| formula | space group | case | functional | work function [eV] |
|---|---|---|---|---|
| (20-1)-oriented YAlSe₃ surface | Pm | outermost layer AlSe (out of AlSe₂), subsurface Se | r2SCAN+rVV10 | 5.06 |